First-principles data

- Ca2HfTiO6 [R3, #146]: r²SCAN unit-cell volume (hexagonal axes) 383.1 Å³, number of atoms in the cell 30
- Ti2WGe2 [P4/mbm, #127]: PBEsol unit cell volume (10 atoms) 151.8 Å³
- VWS3Se [P3m1]: r²SCAN+D3(BJ) volume of the unit cell 219.6 Å³, number of formula units Z 2, volume per atom 18.30 Å³
- Ni2Ga3 [P-3m1, #164]: r²SCAN unit-cell volume 67.95 Å³, number of atoms in the cell 5, volume per atom 13.59 Å³